[optB88-vdW] monoclinic Ni3SbI3 [Pm, No. 6]: computed band gap = 0.0 eV
[HSE06] monoclinic NiPd2RuSi4 [Pm, No. 6], -1% uniaxial strain along [010]: computed band gap = 0.0 eV
[HSE06] monoclinic GdOHS [P2_1/m, No. 11]: computed band gap = 3.7 eV
[HSE06] trigonal AgYSrCl6 [P-31c, No. 163]: computed band gap = 5.3 eV
[r2SCAN+rVV10] K3SbS3 [P213]: computed band gap = 3.0 eV
[HSE06] tetragonal CuPdLaAs2 [I-4m2, No. 119]: computed band gap = 0.0 eV